DFT results

- Mn-Ga-Sn compound MnGaSn (I4mm): MACE-MPA-0 (machine-learned potential) (remark: not the ground state; doubtful: it relaxed to a cell whose proportions differ from the given one's by over 8%) unit cell volume 112.0 Å³, number of formula units Z 2, volume per atom 18.67 Å³
- SSe$_3$Sn$_4$ (C2/m): PET-MAD-S 1.6 (machine-learned potential) unit cell volume (16 atoms) 427.7 Å³
- double perovskite AgBr$_6$Cs$_2$In: r2SCAN+rVV10 unit cell volume (40 atoms) 1316 Å³
- sodium hafnium fluoride Na$_2$HfF$_6$ (P2$_1$/c): r2SCAN unit cell volume 475.6 Å³, number of atoms in the cell 36
- ReCl4 (Cmmm): rev-vdW-DF2 unit cell volume 224.0 Å³, number of atoms in the cell 10
- nickel rhenium fluoride NiReF$_6$ (R$\bar{3}$): r2SCAN+U unit cell volume (hexagonal axes, 24 atoms) 300.5 Å³
- sodium lithium iridium oxide Na$_3$Li$_2$IrO$_6$ (C2/m): r2SCAN unit cell volume (Z = 2) 248.4 Å³
- lithium scandium telluride LiScTe$_2$ (R3m): PBEsol unit cell volume (hexagonal axes, Z = 3) 390.6 Å³
- Ba-Au-Zn compound Ba$_6$Au$_2$Zn (Fmmm): r2SCAN+rVV10 unit cell volume (Z = 4) 1479 Å³
- Al$_2$BInP$_4$ (Pmm2): PET-OMAD-S (machine-learned potential) unit cell volume (Z = 1) 150.9 Å³
- AlGa3N4 (P-43m): LDA unit cell volume 86.54 Å³, number of formula units Z 1
- ZrRh2Ga (I4/mmm): r2SCAN unit cell volume 124.1 Å³, number of formula units Z 2